Calculated properties

At the r²SCAN level, CaGdO2 [#166] shows a magnetic moment per formula unit of 0.00 μB.